Calculated properties

r2SCAN+rVV10 with HSE06 band edges predicts that Va_O in C4H8Li2O8 (space group #2) (site 2i at 0.47 0.02 0.72, in equilibrium with the phases into which the crystal would decompose) (remark: further charges may be stable) has a formation energy with Fermi level at valence band top (charge +2) of -0.90 eV, a formation energy with Fermi level at valence band top (charge +1) of -0.50 eV and a formation energy with Fermi level at valence band top (charge 0) of 0.30 eV.
r2SCAN+rVV10 gives C16H17NSi (space group #11) a hole mass (along b) of 4.2 m_e, a hole mass (at 13° from [101]) of 7.8 m_e and a hole mass (at 21° from [10−1]) of 23 m_e.
Measurements on CoAs3 (Im-3) find a bulk modulus of 101 GPa (skutterudite). optB86b-vdW gives skutterudite cobalt triarsenide a bulk modulus of 120 GPa.
HSE06 hybrid DFT predicts that CaZnO2 (space group #59) has a mean electron effective mass of 0.32 electron masses.
r2SCAN+U gives NaYbMnO3 (space group #63) an energy above hull of 231 meV/atom, a density of 5.09 g/cm³ and a formation energy with spin-orbit coupling of -2.373 eV/atom.
r2SCAN meta-GGA predicts that Ni_Fe in FeCo7 (space group #225) (1 in 4) has a density of states within about 0.4 eV of the Fermi level of 0.734 states/eV per atom, a spin polarisation near the Fermi level of -66.82 %, a net spin moment of the cell of 60.3 μB and a largest spin moment on one atom of 2.932 μB.
r2SCAN with HSE06 band edges predicts that As_i in CuAu-ordered Ga2AsP (space group #115) has a transition level above valence band (0/-1) of 0.95 eV and a transition level below conduction band (0/-1) of 0.94 eV.
r2SCAN meta-GGA gives YCo2Si2 (space group #139) a mean energy of a set of vacancies of 2.40 eV.
r2SCAN shifted to the HSE06 gap with spin–orbit coupling predicts that NaLuTe2 (space group #166) has a refractive index at long wavelengths of 2.58, an electronic permittivity of 6.67, a refractive index at 589 nm of 2.85, a birefringence at long wavelengths of 0.172, a birefringence at 589 nm of 0.289 and an onset of direct absorption at 1 per μm of 2.85 eV.
r2SCAN meta-GGA gives the (11-22) surface of ScAuAl (space group P-62c) (ending in Au over Au and Sc and, on the other side, ending in AuAl over Sc) a mean surface energy of 1.42 J/m² and a mean tensile surface stress averaged over directions of 1.3 N/m.
r2SCAN+rVV10 gives half-Heusler HfRhBi a calculated band gap of 0.60 eV.
DD-RSH-CAM predicts that Ag2ZnSiSe3S (space group #31) has a calculated band gap of 2.40 eV.
r2SCAN with HSE06 band edges gives Cr_Dy in bixbyite dysprosium(III) oxide (site 8a at 0 0 0) an emission width at 300 K (electron capture at charge +1) of 0.64 eV.
GLLB-SC predicts that Rb2CaSe2O8 (space group #166) (-2.25% biaxial strain in the (0001) plane, other dimensions held) has a calculated band gap of 7.32 eV.
r2SCAN meta-GGA gives Pd4PtSb2 (space group #123) an electrons per atom (filled shells, Pd 4d) of 9.4, a band centre from the Fermi level (filled shells, Pd 4d) of -3.33 eV, an electrons per atom (filled shells, Pt 5d) of 9.1, a band centre from the Fermi level (filled shells, Pt 5d) of -3.31 eV, an electrons per atom (filled shells, Sb 5s) of 1.6 and a band centre from the Fermi level (filled shells, Sb 5s) of -10.43 eV.
r2SCAN meta-GGA gives Na5Ho4Si4O16F (space group I-4) a highest polar longitudinal frequency of 1040 cm-1.